Calculated properties

CdGeO3 ilmenite was studied in DFT-r2SCAN, where its highest polar LO phonon frequency equals 688 1/cm.